| compound | space group | theory | result |
|---|---|---|---|
| SrPbBr2Cl2 | No. 115 | PBEsol | volume of the conventional unit cell 180.3 Å³; number of atoms in the cell 6 |
| NaAg23(PO4)8 | No. 82 | r2SCANh | conventional cell volume (Z = 2) 1737 Å³ |
| ZnCdSi2P3As | No. 1 | PBEsol | unit cell volume (8 atoms) 163.3 Å³ |
| BaSrMgZn | P4mm | r²SCAN | volume of the unit cell 140.2 Å³; number of atoms in the cell 4 |
| Pb2CoTeO6 | No. 148 | r2SCAN+U | cell volume V (hexagonal axes, 30 atoms) 387.9 Å³ |
| Ti3Fe5As4 | Pm | r²SCAN | cell volume V 168.6 Å³; number of atoms in the cell 12 |
| Mn2Al3Ga3 | No. 35 | PBEsol | cell volume 219.5 Å³; number of formula units Z 2 |
| ZrZn | No. 123 | PET-OMAD-S (machine-learned potential) | volume of the conventional unit cell (2 atoms) 35.65 Å³ |
| IrNiSi | F-43m | PBE | cell volume (Z = 4) 171.0 Å³ |
| Li2SbAs | No. 82 | r²SCAN | volume of the unit cell 717.8 Å³; number of atoms in the cell 32 |
| Ta2Mo2O11 | R-3m | LDA | conventional cell volume (hexagonal axes) 659.9 Å³; number of atoms in the cell 45 |
| Ca3(SO4)2(TeO3) | No. 1 | r²SCAN | unit-cell volume (Z = 1) 277.1 Å³ |
| NbSnSe2Te2 | No. 10 | rev-vdW-DF2 | volume of the conventional unit cell 171.5 Å³; number of atoms in the cell 6; volume per atom 28.58 Å³ |
| manganese tetraboride | No. 71 | N12 | conventional cell volume (10 atoms) 72.61 Å³ |
| C8H4Cu3N7 | No. 15 | r2SCAN+rVV10 | unit cell volume (Z = 4) 952.2 Å³ |
| HfTi4Se10 | P-3m1 | rVV10 | cell volume 346.1 Å³; number of atoms in the cell 15 |
| KAg2Cl3 | Immm | r²SCAN | volume of the unit cell (12 atoms) 289.0 Å³ |
| Ti4VPd3 | No. 123 | HISS | volume of the unit cell 121.4 Å³; number of formula units Z 1 |
| Pd5ZnAl4 | No. 123 | r²SCAN | cell volume (Z = 1) 141.5 Å³; volume per atom 14.15 Å³ |
| Ag2InAlTe2Se2 | No. 1 | HSE06 | volume of the unit cell 235.1 Å³; number of formula units Z 1 |
| In8P3NAs4 | No. 160 | MACE-MPA-0 (machine-learned potential) | unit cell volume (hexagonal axes, 48 atoms) 1269 Å³ |
| GdWO4 | No. 65 | MACE-MPA-0 (machine-learned potential) | unit cell volume 168.0 Å³; number of atoms in the cell 12 |
| Al4O2(BO4)(BO3) | No. 36 | r²SCAN | unit cell volume (Z = 4) 601.8 Å³; volume per atom 10.03 Å³ |
| CaAu2In | I4/mmm | MACE-MPA-0 (machine-learned potential) | unit cell volume (Z = 2) 175.5 Å³ |